Formula & Symmetry & Method & Remark & Result \\
\hline
TlNdSe2 & R-3m & r²SCAN + spin-orbit coupling & - & intrinsic σ/τ at 900 K 0.0021 ×10¹⁸ per Ω m s \\
As4Se3 (tetraarsenic triselenide) & R-3m & r²SCAN + spin-orbit coupling & The undoped crystal's own electrons and holes change the coefficient by 10 μV/K or more up to 10¹⁹ per cm³ at 300 K, up to 10²⁰ at 600 K and up to 10²⁰ at 900 K, and the second set's often at heavier doping and lower temperature too. Those values, of which some even have their sign reversed, hang on the gap, and on giving electrons and holes the same relaxation time. r2SCAN usually makes a gap too narrow. HSE06 gives these bands a gap of 0.14 eV & intrinsic σ/τ at room temperature 1.5 ×10¹⁸ per Ω m s; intrinsic σ/τ at 600 K 7.0 ×10¹⁸ per Ω m s; intrinsic σ/τ at 900 K 14 ×10¹⁸ per Ω m s \\
BeP2 (beryllium diphosphide) & C2/c & HSE06 + spin-orbit coupling & - & intrinsic σ/τ at 900 K 0.00094 ×10¹⁸ per Ω m s \\
Nb2FePdSn2 & I-42d & r²SCAN + spin-orbit coupling & The undoped crystal's own electrons and holes change the coefficient by 10 μV/K or more up to 10¹⁹ per cm³ at 600 K and up to 10²⁰ at 900 K, and the second set's often at heavier doping and lower temperature too. Those values, of which some even have their sign reversed, hang on the gap, and on giving electrons and holes the same relaxation time. HSE06 gives these bands a gap of 0.81 eV & intrinsic σ/τ at 600 K 0.028 ×10¹⁸ per Ω m s; intrinsic σ/τ at 900 K 0.40 ×10¹⁸ per Ω m s \\
ordered CdGe0.5Si0.5As2 & I-4 & r²SCAN + spin-orbit coupling & The undoped crystal's own electrons and holes change the coefficient by 10 μV/K or more up to 10¹⁸ per cm³ at 900 K, and the second set's often at heavier doping and lower temperature too. Those values hang on the gap, and on giving electrons and holes the same relaxation time. r2SCAN usually makes a gap too narrow. HSE06 gives these bands a gap of 1.01 eV & intrinsic σ/τ at 600 K 0.0058 ×10¹⁸ per Ω m s; intrinsic σ/τ at 900 K 0.086 ×10¹⁸ per Ω m s \\
BaInGeF & P4/nmm & r²SCAN + spin-orbit coupling & The undoped crystal's own electrons and holes change the coefficient by 10 μV/K or more up to 10²⁰ per cm³ at 300 K, up to 10²¹ at 600 K and up to 10²¹ at 900 K, and the second set's often at heavier doping and lower temperature too. Those values, of which some even have their sign reversed, hang on the overlap, and on giving electrons and holes the same relaxation time. r2SCAN can close a real gap. HSE06 gives these bands no gap & intrinsic σ/τ at room temperature 97 ×10¹⁸ per Ω m s; intrinsic σ/τ at 600 K 110 ×10¹⁸ per Ω m s; intrinsic σ/τ at 900 K 110 ×10¹⁸ per Ω m s \\
Ba4AgSb3O12 & Im-3m & r²SCAN + spin-orbit coupling & The undoped crystal's own electrons and holes change the coefficient by 10 μV/K or more up to 10¹⁹ per cm³ at 600 K and up to 10²⁰ at 900 K, and the second set's often at heavier doping and lower temperature too. Those values, of which some even have their sign reversed, hang on the gap, and on giving electrons and holes the same relaxation time. r2SCAN usually makes a gap too narrow. HSE06 gives these bands a gap of 1.23 eV & intrinsic σ/τ at room temperature 0.0010 ×10¹⁸ per Ω m s; intrinsic σ/τ at 600 K 0.14 ×10¹⁸ per Ω m s; intrinsic σ/τ at 900 K 0.91 ×10¹⁸ per Ω m s \\
ZrSe2S & P21/m & HSE06 + spin-orbit coupling & - & intrinsic σ/τ at 600 K 0.00012 ×10¹⁸ per Ω m s; intrinsic σ/τ at 900 K 0.012 ×10¹⁸ per Ω m s \\
NbRuP & Pnma & HSE06 + spin-orbit coupling & - & undoped electrical conductivity over relaxation time along the c axis at room temperature 53 ×10¹⁸ per Ω m s; undoped electrical conductivity over relaxation time along the c axis at 600 K 54 ×10¹⁸ per Ω m s; undoped electrical conductivity over relaxation time along the c axis at 900 K 57 ×10¹⁸ per Ω m s \\
Sr4N2S & Cmcm & r²SCAN + spin-orbit coupling & The undoped crystal's own electrons and holes change the coefficient by 10 μV/K or more up to 10¹⁹ per cm³ at 900 K, and the second set's often at heavier doping and lower temperature too. Those values, of which some even have their sign reversed, hang on the gap, and on giving electrons and holes the same relaxation time. r2SCAN usually makes a gap too narrow. HSE06 gives these bands a gap of 1.32 eV & intrinsic σ/τ at 600 K 0.0012 ×10¹⁸ per Ω m s; intrinsic σ/τ at 900 K 0.037 ×10¹⁸ per Ω m s \\
CaAgAs & P-62m & r²SCAN + spin-orbit coupling & The undoped crystal's own electrons and holes change the coefficient by 10 μV/K or more up to 10¹⁸ per cm³ at 300 K, up to 10¹⁹ at 600 K and up to 10¹⁹ at 900 K, and the second set's often at heavier doping and lower temperature too. Those values hang on the gap, and on giving electrons and holes the same relaxation time. r2SCAN usually makes a gap too narrow. HSE06 gives these bands a gap of 0.07 eV & undoped electrical conductivity over relaxation time along the a axis at room temperature 0.51 ×10¹⁸ per Ω m s; undoped electrical conductivity over relaxation time along the a axis at 600 K 1.7 ×10¹⁸ per Ω m s; undoped electrical conductivity over relaxation time along the a axis at 900 K 2.9 ×10¹⁸ per Ω m s; undoped electrical conductivity over relaxation time along the c axis at room temperature 1.3 ×10¹⁸ per Ω m s; undoped electrical conductivity over relaxation time along the c axis at 600 K 3.9 ×10¹⁸ per Ω m s; undoped electrical conductivity over relaxation time along the c axis at 900 K 6.3 ×10¹⁸ per Ω m s \\
AlSnSe & R-3m & r²SCAN + spin-orbit coupling & The undoped crystal's own electrons and holes change the coefficient by 10 μV/K or more up to 10²⁰ per cm³ at 300 K, up to 10²⁰ at 600 K and up to 10²¹ at 900 K, and the second set's often at heavier doping and lower temperature too. Those values, of which some even have their sign reversed, hang on the overlap, and on giving electrons and holes the same relaxation time. r2SCAN can close a real gap. HSE06 gives these bands no gap & intrinsic σ/τ at room temperature 58 ×10¹⁸ per Ω m s; intrinsic σ/τ at 600 K 63 ×10¹⁸ per Ω m s; intrinsic σ/τ at 900 K 67 ×10¹⁸ per Ω m s \\
K2Mg5Sn3 & I4/mmm & r²SCAN + spin-orbit coupling & The undoped crystal's own electrons and holes change the coefficient by 10 μV/K or more up to 10²¹ per cm³ at 300 K, up to 10²¹ at 600 K and up to 10²¹ at 900 K, and the second set's often at heavier doping and lower temperature too. Those values, of which some even have their sign reversed, hang on the overlap, and on giving electrons and holes the same relaxation time. r2SCAN can close a real gap. HSE06 gives these bands no gap & undoped electrical conductivity over relaxation time along the a axis at room temperature 36 ×10¹⁸ per Ω m s; undoped electrical conductivity over relaxation time along the a axis at 600 K 49 ×10¹⁸ per Ω m s; undoped electrical conductivity over relaxation time along the a axis at 900 K 64 ×10¹⁸ per Ω m s; undoped electrical conductivity over relaxation time along the c axis at room temperature 1.9 ×10¹⁸ per Ω m s; undoped electrical conductivity over relaxation time along the c axis at 600 K 2.0 ×10¹⁸ per Ω m s; undoped electrical conductivity over relaxation time along the c axis at 900 K 2.4 ×10¹⁸ per Ω m s \\
ScRh3C & Pm-3m & r²SCAN + spin-orbit coupling & The undoped crystal's own electrons and holes change the coefficient by 10 μV/K or more up to 10²⁰ per cm³ at 300 K, up to 10²¹ at 600 K and up to 10²¹ at 900 K, and the second set's often at heavier doping and lower temperature too. Those values hang on the overlap, and on giving electrons and holes the same relaxation time. r2SCAN can close a real gap. HSE06 gives these bands no gap & intrinsic σ/τ at room temperature 16 ×10¹⁸ per Ω m s; intrinsic σ/τ at 600 K 24 ×10¹⁸ per Ω m s; intrinsic σ/τ at 900 K 35 ×10¹⁸ per Ω m s \\
La2ReO5 & I4/m & r²SCAN + spin-orbit coupling & The undoped crystal's own electrons and holes change the coefficient by 10 μV/K or more up to 10¹⁹ per cm³ at 900 K, and the second set's often at heavier doping and lower temperature too. Those values hang on the gap, and on giving electrons and holes the same relaxation time. r2SCAN usually makes a gap too narrow. HSE06 gives these bands a gap of 1.98 eV & undoped electrical conductivity over relaxation time along the a axis at 600 K 5.8e-05 ×10¹⁸ per Ω m s; undoped electrical conductivity over relaxation time along the a axis at 900 K 0.0029 ×10¹⁸ per Ω m s; undoped electrical conductivity over relaxation time along the c axis at 600 K 0.00042 ×10¹⁸ per Ω m s; undoped electrical conductivity over relaxation time along the c axis at 900 K 0.023 ×10¹⁸ per Ω m s \\
HgP2 & Pna21 & r²SCAN + spin-orbit coupling & - & intrinsic σ/τ at 900 K 0.0018 ×10¹⁸ per Ω m s \\